{"formula": "Cu2Ga2Se3S", "sg": "C2", "case": "Se vacancy, site 2a at 0 0.74 0, in the growth that favours it most", "xc": "r2SCAN with HSE06 band edges", "remark": "further charges may be stable", "ΔE_f(q = +2) with the Fermi energy at the VBM [eV]": 1.51, "ΔE_f(q = +1) with the Fermi energy at the VBM [eV]": 2.57, "ΔE_f(q = 0) with the Fermi energy at the VBM [eV]": 1.86, "ΔE_f(q = -1) with the Fermi energy at the VBM [eV]": 3.27, "ΔE_f(q = -2) with the Fermi energy at the VBM [eV]": 4.54}
{"formula": "MgSnSb2", "sg": "I-42d", "case": "Sn vacancy, in the growth that favours it most", "xc": "r2SCAN+rVV10 with HSE06 band edges", "remark": "further charges may be stable", "ΔE_f(q = +2) with the Fermi energy at the VBM [eV]": 1.61, "ΔE_f(q = 0) with the Fermi energy at the VBM [eV]": 1.55, "ΔE_f(q = -1) with the Fermi energy at the VBM [eV]": 2.56, "ΔE_f(q = -2) with the Fermi energy at the VBM [eV]": 3.42, "ΔE_f(q = -3) with the Fermi energy at the VBM [eV]": 4.71, "ΔE_f(q = -4) with the Fermi energy at the VBM [eV]": 6.00}